With r2SCAN+rVV10, we obtain for BiLa₂S₆Tl₃ (C2/m, no. 12) an energy above hull of 12 meV/atom, a cohesive energy of 4.37 eV/atom, a density of 6.36 g/cm³ and a formation energy with spin-orbit coupling of -1.257 eV/atom.
Calculations on a Sn_Bi center in BiTe₂Tl (R-3m, no. 166) (defect formation energy minimized over growth conditions) with r2SCAN+rVV10 with HSE06 band edges yield a formation energy with Fermi level in mid gap of -0.01 eV.
Calculations on CrInSe₄Zn (Imma, no. 74) with DFT (r2SCAN) yield a rms displacement along one axis at 298 K (Zn) of 0.107 Å, a rms displacement along one axis at 298 K (In) of 0.107 Å, a rms displacement along one axis at 298 K (Cr) of 0.085 Å and a rms displacement along one axis at 298 K (Se) of 0.090 Å.
With DFT (LDA), we obtain for Nb₂TaW₃ (P4/mmm, no. 123) a density of states within about 0.2 eV of the Fermi level of 0.622 states/eV per atom.
With HSE06 + SOC, we obtain for holes in Ru3Al2Si3 (P-1) a Seebeck coefficient at 300 K (doping 1e+18 per cm³) of 353 μV/K, a Seebeck coefficient at 300 K (doping 1e+19 per cm³) of 183 μV/K, a Seebeck coefficient at 300 K (doping 1e+20 per cm³) of 90 μV/K and a Seebeck coefficient at 300 K (doping 1e+21 per cm³) of 26 μV/K.
Calculations on Mg3ZnGa2 (Cmmm) with DFT (r2SCAN) yield a wavelength (dip in reflectance) of 640 nm and a reflectance (dip in reflectance) of 66 %.
Calculations on Y3AuO (Cmcm) with r2SCAN+rVV10 yield a formation energy of -1.68 eV/atom.
With DFT (r2SCAN), we obtain for a (20-1)-oriented surface of Ga₂O₆Ti₇ (C2/m, no. 12) (O-terminated, with 2 Ti beneath) a work function of 3.39 eV.
Calculations on BaHf₂O₇Zr (C2, no. 5) with SCAN+rVV10 yield a volume of 13.1 Å³/atom.
With DFT (r2SCAN), we obtain for CuMg₄ (I4/m, no. 87) a permittivity at 633 nm (ε1) of -32 and a permittivity at 633 nm (ε2) of 16.
Calculations on Cd₂Pb₄SeTe₅ (C2/m, no. 12) (biaxially strained by -2% in the (001) plane) with hybrid DFT (HSE06) (remark: doubtful) yield a calculated smallest direct gap of 0.757 eV.
With DFT (r2SCAN), we obtain for Mg₂O₅Te (C2/c, no. 15) a rms displacement along one axis at 0 K (Mg) of 0.050 Å, a rms displacement along one axis at 0 K (Te) of 0.028 Å and a rms displacement along one axis at 0 K (O) of 0.053 Å.
Calculations on HgTi (P4/nmm, no. 129) with MS2 yield a density of states within about 0.2 eV of the Fermi level of 0.749 states/eV per atom, a mean Fermi velocity of 3.676 10⁵ m/s, a spin polarisation near the Fermi level of 52.77 % and a largest spin moment on one atom of 0.428 μB.
With DFT (r2SCAN), we obtain for a Cl_Se center (site 3 of 5) in Pb₂SSe₅Sn₄ (P1, no. 1) (1/10 substitution) a substitution energy of -0.09 eV.
With DFT (r2SCAN), we obtain for a small hole polaron in BaN₂O₂Si₂ (Pbcn, no. 60) a trapping energy of 0.62 eV, a level above valence band of 1.70 eV, a distortion energy of 1.08 eV and a hopping barrier of 0.05 eV.
Calculations on AlHfRhZn (F-43m, no. 216) with DFT (r2SCAN) yield a plasma frequency of 1.84 eV, a rms Fermi velocity of 2.32 ×10⁵ m/s and a resistivity times mean free path of 36.7 ×10⁻¹⁶ Ω m².
With r2SCAN+rVV10 shifted to the HSE06 gap, we obtain for AlH₈N₄Rb (P4/n, no. 85) a refractive index at 589 nm (across c) of 1.66 and a refractive index at 589 nm (along c) of 1.63.
With r2SCAN+U, we obtain for CUBICON-type NNa₃O₉P₃V an other spins edge below the valence band top of 1.51 eV and an other spins edge above the conduction band bottom of 1.22 eV.
With DFT (r2SCAN), we obtain for B₂CuPt₂ (I4/mmm, no. 139) an interband ε2 (0.5 eV) of 11, an interband ε2 (0.75 eV) of 18, an interband ε2 (1 eV) of 5.7, an interband ε2 (1.25 eV) of 5.9, an interband ε2 (1.5 eV) of 12 and an interband ε2 (2 eV) of 19.
With r2SCAN + SOC, we obtain for p-type conduction in BaSe₄SrTi (P2₁/m, no. 11) a highest power factor over relaxation time (300 K) of 15 ×10¹⁰ W/(m K² s), a highest power factor over relaxation time (600 K) of 29 ×10¹⁰ W/(m K² s) and a highest power factor over relaxation time (900 K) of 35 ×10¹⁰ W/(m K² s).
With DFT (r2SCAN), we obtain for Cu₂F₆Na (C2/m, no. 12) a magnetisation of 0.32 T.
Calculations on a V_Ba[0] center in BaO₅Ti₂ (Pnma, no. 62) (under barium-rich conditions) with DFT (r2SCAN) yield a change of net moment of 0.0 μB.
Calculations on the dilute limit of Sr doping in Co₂InZr₂ (P4/mbm, no. 127) with DFT (r2SCAN) (remark: it replaces Zr) yield a heat of solution at saturation of 3.13 eV and a change of volume of 12.2 Å³ per solute atom.
With r2SCAN+U, we obtain for Cr₂F₈LiMn (Cmm2, no. 35) a nearest neighbours (Cr–F) of 1.90 Å, a nearest neighbours (Li–F) of 2.07 Å and a nearest neighbours (Mn–F) of 2.10 Å.
Calculations on CsDyI₆Pb (P312, no. 149) with r2SCAN+rVV10 yield a field gradient Vzz (Cs) of -0.38 ×10²¹ V/m², a field gradient's asymmetry (Cs) of 0.00, a quadrupole coupling size (Cs) of 0.031 MHz, a highest NQR line (Cs) of 0.007 MHz, a field gradient Vzz (Pb) of -1.02 ×10²¹ V/m² and a field gradient's asymmetry (Pb) of 0.00.
Calculations on CNbSiTi (P6₃mc, no. 186) with DFT (PBEsol) yield a lowest optical phonon at the zone centre (negative if imaginary) of 103.5 cm⁻¹, a resistivity from phonons at 300 K (in the basal plane) of 12.42 μΩ cm, a resistivity from phonons at 300 K (along c) of 28.05 μΩ cm, an electron-phonon coupling constant λ of 0.311 and an electrons' mean free path at 300 K of 9.637 nm.
With r2SCAN+rVV10, we obtain for Na3Pm2YSe6 (C2/m) an electron density of states mass of 1.3 m_e, an effective density of conduction states at 300 K of 3.6e+19 per cm³, a distance to the next conduction band of 0.36 eV, a hole mass of 1.0 m_e, a hole density of states mass of 2.0 m_e and an effective density of valence states at 300 K of 7.1e+19 per cm³.
Calculations on Bi₃Rh₂ (P6₃/mmc, no. 194) with DFT (r2SCAN) yield a states at the Fermi level per eV per atom of its element (Rh 4d) of 0.61, a states at the Fermi level per eV per atom of its element (Bi 6s) of 0.067 and a states at the Fermi level per eV per atom of its element (Bi 6p) of 0.40.
Calculations on Ba₂GaTe₅Y (Cmc2₁, no. 36) with r2SCAN + SOC (remark: The undoped crystal's own electrons and holes change the coefficient by 10 μV/K or more up to 10¹⁸ per cm³ at 600 K and up to 10¹⁹ at 900 K, and the second set's often at heavier doping and lower temperature too. Those values, of which some even have their sign reversed, hang on the gap, and on giving electrons and holes the same relaxation time. r2SCAN usually makes a gap too narrow. HSE06 gives these bands a gap of 0.82 eV) yield a undoped Seebeck coefficient with scattering by density of states (300 K) of -570 μV/K, a undoped Seebeck coefficient with scattering by density of states (600 K) of -342 μV/K and a undoped Seebeck coefficient with scattering by density of states (900 K) of -262 μV/K.
With PBEsol+DMFT, we obtain for Cl₄CrLi₂ (C2/m, no. 12) a largest lasting moment of a d shell in the paramagnet of 3.950 μB and a largest instantaneous moment of a d shell of 4.001 μB.
With TASK, we obtain for a V_Mg[0] center in MgO₆SiY₂ (R-3, no. 148) (40-site supercell) a net spin moment of the cell of 2 μB and a largest spin moment on one atom of 0.214 μB.
Calculations on CoGe₄Ni₃Zr₄ (I-42m, no. 121) with DFT (PBEsol) yield a volume of 15.4 Å³/atom.